* Cu6GaPb (Pmm2): DFT (PBEsol) unit cell volume 108.6 Å³, number of formula units Z 1
* monoclinic Ca2CoNiGe4 (P21/m): r2SCAN meta-GGA volume of the conventional unit cell 290.6 Å³, number of atoms in the cell 16
* tetragonal Na2TaNbO6 (P4/mmm): MACE-MPA-0 (machine-learned potential) unit cell volume 127.5 Å³, number of formula units Z 1
* cotunnite-type CaH2 (Pnma): PET-MAD-S 1.6 (machine-learned potential) volume of the unit cell (12 atoms) 141.5 Å³
* tetragonal BaTeSe2 (P4mm): r2SCAN meta-GGA unit-cell volume (4 atoms) 127.5 Å³, volume per atom 31.87 Å³
* L12 TiZn3: DFT (PBE) conventional cell volume 60.28 Å³, number of atoms in the cell 4, volume per atom 15.07 Å³
* orthorhombic Zr2ZnSi (Amm2): r2SCAN+D3(BJ) volume of the unit cell (8 atoms) 144.8 Å³, volume per atom 18.11 Å³
* monoclinic Al2BiAsTe4 (P2/m): DFT-LDA cell volume V 209.7 Å³, number of formula units Z 1, volume per atom 26.21 Å³
* rhombohedral GeSb2S4 (R-3m): rVV10 unit cell volume (hexagonal axes, Z = 3) 490.4 Å³
* inverse spinel MgFe2O4 (Imma): PBE+U cell volume V (Z = 4) 303.2 Å³, volume per atom 10.83 Å³
* monoclinic HfVTe4 (P2/m): PBE+D3(BJ) unit cell volume (6 atoms) 156.9 Å³
* trigonal Ag2Zn3SiO6 (P31m): HSE06 hybrid DFT unit cell volume 154.2 Å³, number of atoms in the cell 12